First-principles data

tetragonal KN3 was studied in r2SCAN, where its modulus of rigidity equals 14 GPa and its Young's modulus equals 35 GPa.
Within r2SCAN, Ta3Co2Au3 in P4/mmm, tetragonal is found to have a modulus of rigidity of 44 GPa and a Young's modulus of 123 GPa.
Within r2SCAN, Mg6SeS5 in C2/m, monoclinic is found to have a modulus of rigidity of 55 GPa and a Young's modulus of 134 GPa.
NiAuSb in F-43m was studied in r2SCAN, where its modulus of rigidity equals 20.0 GPa, its Young's modulus equals 57.0 GPa, its Poisson's coefficient ν equals 0.42, its crystal density equals 11.4 g/cc, its K equals 122 GPa and its elastic anisotropy index Aᵁ equals 0.04.
Within r2SCAN, TiRh6In5 in Cmmm, orthorhombic is found to have a modulus of rigidity of 66.5 GPa, a Young's modulus of 177 GPa, a Poisson's coefficient ν of 0.33, a crystal density of 10.6 g/cc, a K of 177 GPa and an elastic anisotropy index Aᵁ of 0.93.
HfRhCu2 in I4/mmm was studied in r2SCAN, where its modulus of rigidity equals 61.0 GPa, its Young's modulus equals 164 GPa, its Poisson's coefficient ν equals 0.35, its crystal density equals 11.9 g/cc, its K equals 179 GPa and its elastic anisotropy index Aᵁ equals 0.97.
Within r2SCAN+rVV10, Ba2InO4 in I4/mmm is found to have a modulus of rigidity of 46 GPa and a Young's modulus of 119 GPa.
ZrTiZnN in Cmcm was studied in r2SCAN, where its modulus of rigidity equals 107 GPa, its Young's modulus equals 262 GPa, its Poisson's coefficient ν equals 0.23, its crystal density equals 6.51 g/cc, its K equals 160 GPa and its elastic anisotropy index Aᵁ equals 0.14.
Within r2SCAN, ZrCrGe2 in Pbam is found to have a modulus of rigidity of 87.2 GPa, a Young's modulus of 207 GPa, a Poisson's coefficient ν of 0.19, a crystal density of 7.22 g/cc, a K of 109 GPa and an elastic anisotropy index Aᵁ of 0.09.
Within r2SCAN+rVV10, KSnO2 in P-1, triclinic is found to have a modulus of rigidity of 23 GPa and a Young's modulus of 58 GPa.
Within r2SCAN, HfFeP in Pnma is found to have a modulus of rigidity of 109 GPa and a Young's modulus of 269 GPa.
Within r2SCAN, SrAuO2 in C2/m, monoclinic is found to have a modulus of rigidity of 34.8 GPa and a Young's modulus of 93 GPa.
Within r2SCAN+rVV10, HgCdZn in C2/c is found to have a modulus of rigidity of 15 GPa and a Young's modulus of 41 GPa.
Within r2SCAN, NiSn3 in P63/m, hexagonal is found to have a modulus of rigidity of 34 GPa and a Young's modulus of 87 GPa.
Within r2SCAN+rVV10, Cs3SbS3 in P213, cubic is found to have a modulus of rigidity of 6.2 GPa, a Young's modulus of 16.4 GPa, a Poisson's coefficient ν of 0.32, a crystal density of 3.84 g/cc, a K of 15.0 GPa and an elastic anisotropy index Aᵁ of 0.04.
Within r2SCAN, Sr2PtSn6 in P-3m1 is found to have a modulus of rigidity of 22.3 GPa, a Young's modulus of 58.5 GPa, a Poisson's coefficient ν of 0.31, a crystal density of 7.44 g/cc, a K of 51.1 GPa and an elastic anisotropy index Aᵁ of 0.25.